Calculated properties

Calculations on cubic CsZr2V3O12 [No. 198] with r2SCAN meta-GGA yield a total magnetic moment per formula unit of 0.00 μB.
Calculations on cubic SrFe31 [No. 225] with r2SCAN meta-GGA yield a total magnetic moment per formula unit of 82.23 Bohr magnetons.
With r2SCAN meta-GGA, we obtain for hexagonal GdNiZn [No. 189] (remark: the magnetic order is undecided) a magnetic moment of 0.00 μB/formula unit.
With r²SCAN+U, we obtain for monoclinic FeCr2O7 [No. 5] a total magnetic moment of 0.00 μB per formula unit.
With r2SCAN meta-GGA, we obtain for orthorhombic Cu3SbS4 [No. 31] a magnetic moment of 0.00 μB per formula unit.
Calculations on orthorhombic sodium triniobate [No. 59] with r2SCAN meta-GGA yield a net magnetic moment of 0.00 μB per formula unit.
With r²SCAN+rVV10, we obtain for monoclinic strontium magnesium pyrophosphate [No. 4] a net magnetic moment of 0.00 μB per formula unit.
With r2SCAN meta-GGA, we obtain for trigonal Na7Gd3O6(O2)2 [No. 164] a magnetic moment of 0.00 μB/formula unit.
With r2SCAN meta-GGA, we obtain for cubic Cs2PbW3O12 [No. 198] a total magnetic moment per formula unit of 0.00 Bohr magnetons.
With r2SCAN meta-GGA, we obtain for mu-Nb6Fe7 [R-3m] a net magnetic moment of 0.00 μB per formula unit.
Calculations on Fe5(PO4)3(OH) [P21] with r²SCAN+U (remark: the magnetic order is undecided) yield a magnetic moment of 4.00 μB/formula unit.
With r²SCAN+U, we obtain for tetragonal CuMg30NiO32 [No. 123] a magnetic moment of 1.00 μB/formula unit.
Calculations on Li2FeOsO6 [R3] with r²SCAN+U yield a net magnetic moment of 4.0 μB/formula unit.
Calculations on rhombohedral CuMnTe2 [No. 166] with DFT (PBE) (remark: another spin order may be lower) yield a total spin moment per formula unit of 4.04 μB.
Calculations on cubic tin disulfide [No. 227] with r²SCAN+rVV10 yield a total magnetic moment per formula unit of 0.00 Bohr magnetons.
Calculations on hexagonal Co3Ag [No. 187] with DFT (PBEsol) (remark: another spin order may be lower) yield a magnetic moment per formula unit of 4.85 μB.
With HSE06 hybrid DFT, we obtain for tetragonal Fe3Pt12Cu [No. 123] (remark: not the ground state) a magnetic moment of 16.45 μB/formula unit.
With PBEsol+SOC, we obtain for monoclinic Mn2GeBr6 [No. 12] (remark: another spin order may be lower) a magnetic moment per formula unit of 10.00 μB.
With r2SCAN meta-GGA, we obtain for Ba3FeNb2O9 [P-3m1] (remark: other calculations of this phase find no net moment) a magnetic moment of 4.00 μB per formula unit.
With r2SCAN meta-GGA, we obtain for tetragonal Rb2Ba10Si4O19 [No. 83] a magnetic moment of 0.00 μB per formula unit.
Calculations on tetragonal Fe6Sc2N [No. 123] with r2SCAN meta-GGA (remark: another spin order may be lower) yield a net moment of 11.59 μB/formula unit.
With DFT (PBE), we obtain for orthorhombic RbTlLuF5 [No. 20] a magnetic moment per formula unit of 0.00 μB.
With r2SCAN meta-GGA, we obtain for hexagonal HfFe4B [No. 191] a net magnetic moment of 8.00 μB per formula unit.
With r2SCAN meta-GGA, we obtain for CaCu5-type YFe5 a net moment of 12.13 μB/formula unit.
With r2SCAN meta-GGA, we obtain for Sc4Zr3O12 [P-1] a total spin moment of 0.00 μB/formula unit.
With DFT (PBEsol), we obtain for monoclinic Y2Co2Sn [No. 10] (remark: another spin order may be lower) a total spin moment of 1.27 μB per formula unit.
Calculations on NpBr4 [I41/amd] with HISS (remark: another spin order may be lower) yield a total spin moment of 3.0 μB/formula unit.
With r²SCAN+rVV10, we obtain for triclinic GaV(P2O7)2 [No. 2] a magnetic moment per formula unit of 0.00 μB.
With r²SCAN+rVV10, we obtain for monoclinic Tl2Cr2TaSe6 [No. 12] a magnetic moment of 7.00 μB per formula unit.
With r2SCAN meta-GGA, we obtain for cubic Hf6Os7Al16 [No. 225] a magnetic moment of 0.00 μB per formula unit.
With r²SCAN+rVV10, we obtain for RbAuTe2 [P4/mbm] a magnetic moment per formula unit of 0.00 μB.
With r²SCAN+rVV10, we obtain for monoclinic NaMoAsS [No. 6] a total magnetic moment per formula unit of 0.00 Bohr magnetons.